First-principles data

platinum ditelluride (PtTe₂) [C2/m, No. 12] | DFT-LDA | volume of the unit cell (Z = 2): 153.9 Å³
Tl₂BaPtO₄ [I-4m2, No. 119] | r2SCAN+D3(BJ)-ATM | volume of the unit cell: 279.9 Å³ | number of atoms in the cell: 16
potassium iodate (KIO₃) [P6₃, No. 173] | optB88-vdW | volume of the unit cell: 213.7 Å³ | number of formula units Z: 2 | volume per atom: 21.37 Å³
erlichmanite (osmium(IV) sulfide) | vdW-DF2 | volume of the unit cell (Z = 4): 200.6 Å³
AlB2-type scandium diboride [P6/mmm, No. 191] | GGA-PBEsol | volume of the unit cell (3 atoms): 29.57 Å³
Ti5B6 [Cmmm] | r²SCAN | volume of the unit cell (22 atoms): 220.2 Å³
ScNi₅ [P6/mmm, No. 191] | r²SCAN | volume of the unit cell: 74.94 Å³ | number of atoms in the cell: 6
C₈H₁₂CuN₆O₆S₂ [P2₁/c, No. 14] | r2SCAN+rVV10 | volume of the unit cell: 734.3 Å³ | number of formula units Z: 2